First-principles data

tetragonal GaZn<sub>2</sub>AgSe<sub>4</sub> (I-42m, tetragonal)
functional: DFT-r2SCAN
lattice thermal conductivity along a at 300 K by the Boltzmann equation in r2SCAN: 3.00 W/(m K)
lattice thermal conductivity along b at 300 K by the Boltzmann equation in r2SCAN: 3.00 W/(m K)
lattice thermal conductivity along c at 300 K by the Boltzmann equation in r2SCAN: 2.80 W/(m K)
free path beyond which half of the heat is carried at 300 K by the Boltzmann equation in r2SCAN: 51.8 nm
mean lattice thermal conductivity with one isotope of each element at 300 K by the Boltzmann equation in r2SCAN: 2.96 W/(m K)
share of the heat-carrying phonons' scattering that is by four-phonon collisions at 300 K by the Boltzmann equation in r2SCAN: 23.0 %

AlSiCN (P3m1)
functional: DFT-r2SCAN
lattice thermal conductivity along a at 300 K by the Boltzmann equation in r2SCAN: 334.33 W/(m K)
lattice thermal conductivity along b at 300 K by the Boltzmann equation in r2SCAN: 334.33 W/(m K)
lattice thermal conductivity along c at 300 K by the Boltzmann equation in r2SCAN: 231.84 W/(m K)
free path beyond which half of the heat is carried at 300 K by the Boltzmann equation in r2SCAN: 461.2 nm
mean lattice thermal conductivity with one isotope of each element at 300 K by the Boltzmann equation in r2SCAN: 307.97 W/(m K)
share of the heat-carrying phonons' scattering that is by four-phonon collisions at 300 K by the Boltzmann equation in r2SCAN: 1.6 %